DFT results

With r²SCAN, we obtain for NaHoS2 (R-3m) (at 300 K) a third- to second-order force ratio F$_3$/F$_2$ in percent at classical thermal displacements of 20, a % of heat-carrying phonon scattering from 4ph processes of 10 and a percentage contribution of tunneling to thermal conductivity of 2.

Calculations on Al$_2$CaS$_4$ (Pnma, #62) (at 300 kelvin) with r²SCAN yield a median phonon mean free path for heat conduction of 35 nm, a median group velocity of heat-carrying phonons of 3.2 km s⁻¹ and a median τ of heat-carrying phonons of 10 ps.

Calculations on the Ge self-interstitial (Ge$_{\mathrm{i}}$) in BGO (Bi$_4$Ge$_3$O$_{12}$) (under the most favorable growth conditions for the defect) with r2SCAN with HSE06 band edges yield an E$_{form}$ at the VBM (q = +4) of -5.86 eV, an E$_{form}$ at the VBM (q = +3) of -3.21 eV, an E$_{form}$ at the VBM (q = +2) of -2.00 eV, an E$_{form}$ at the VBM (q = +1) of 0.97 eV, an E$_{form}$ at the VBM (q = 0) of 3.60 eV and an E$_{form}$ at the VBM (q = -1) of 7.46 eV.

Calculations on V$_3$B$_2$ (100)/ZnSnF$_6$ (01-12) with r2SCAN+rVV10 with HSE06 band edges (remark: this method failed a lab check: a barrier's change between two metals on one substrate) yield an n-type Schottky barrier height of 0.235 eV and a p-type Schottky barrier height of 6.09 eV.

With r²SCAN, we obtain for SnSc$_4$GeC$_2$ (P-6m2, #187) a 3d-projected local density of states at the Fermi level per eV per scandium atom of 0.25, a 5s-projected local density of states at the Fermi level per eV per tin atom of 0.032, a 5p-projected local density of states at the Fermi level per eV per tin atom of 0.26, a 4s-projected local density of states at the Fermi level per eV per germanium atom of 0.018, a 4p-projected local density of states at the Fermi level per eV per germanium atom of 0.33 and a 2p-projected local density of states at the Fermi level per eV per carbon atom of 0.011.

Calculations on the (0 2 1) surface of In$_2$Pb$_3$Te$_3$I$_2$ (Cmcm, #63) with r²SCAN yield a γ$_{surf}$ of 0.11 J/m².

Calculations on MoTlHCl$_6$ (P1, #1) with r2SCAN+U+rVV10 yield an average volume per atom of 25.5 Å^3/atom.

With r2SCAN+rVV10, we obtain for Ni$_4$PtPdB$_2$ (Amm2, #38) ((001) in-plane biaxial strain of -0.8%) a D(E) averaged from about 0.2 eV below to about 0.2 eV above E$_F$ of 0.619 states/eV per atom, an E$_{strained}$ − E$_{unstrained}$ of 1.203 meV/atom and a mean in-plane normal stress in the tension-positive convention of -2.319 GPa.

With GGA-PBEsol, we obtain for Li$_2$AgSc (Fm-3m, #225) a lowest Γ-point phonon frequency excluding acoustic modes (imaginary reported as negative) of 115.0 cm⁻¹.

With r2SCAN + spin-orbit coupling, we obtain for conduction electrons in V$_2$CaO$_2$F$_8$ (C2/m, #12) (remark: The electrons are so heavy that they may hop rather than move in bands, which the calculation assumes) a S at carrier concentration 1e+18 cm⁻³ and T = 300 K of -798 μV K⁻¹, a S at carrier concentration 1e+19 cm⁻³ and T = 300 K of -600 μV K⁻¹, a S at carrier concentration 1e+20 cm⁻³ and T = 300 K of -402 μV K⁻¹ and a S at carrier concentration 1e+21 cm⁻³ and T = 300 K of -210 μV K⁻¹.

Calculations on TiNbSnC (P-6m2) with GGA-PBEsol (remark: without LO-TO splitting) yield a highest phonon wavenumber at q = 0 (without LO–TO splitting) of 635 cm⁻¹.

With r²SCAN, we obtain for PdIrZr$_3$ (Cmcm, #63) a number of interstitial electrons per formula unit of 0.22.

Calculations on Al$_4$Ga$_3$InN$_8$ (R3m, #160) with HSE yield a calculated E$_g$^dir of 2.510 eV.

Calculations on GaAg$_5$Sr$_6$ (Immm, #71) with r²SCAN yield an electric field gradient V$_{zz}$ at Ga of 1.49 ×10²¹ V/m², an EFG asymmetry parameter η at the Ga site of 0.06, an absolute value of eQV_zz/h at the gallium nucleus of 6.18 MHz and a max. NQR freq. (Ga) of 3.09 MHz.

Calculations on Nb$_5$B$_6$ (010)/SrSe (100) with r2SCAN+rVV10 with HSE06 band edges (remark: this method failed a lab check: a barrier's change between two metals on one substrate) yield an n-type Schottky barrier height of 0.26 eV and a p-type Schottky barrier height of 2.68 eV.

Calculations on CuSiF6·4H2O (P21/c) with r2SCAN+rVV10 yield an elastic stiffness C44 of 13.7 GPa, an elastic stiffness C55 of 31.4 GPa, an elastic stiffness C66 of 19.6 GPa, an elastic stiffness C15 of -15.0 GPa, an elastic stiffness C25 of -3.5 GPa and an elastic stiffness C35 of -12.5 GPa.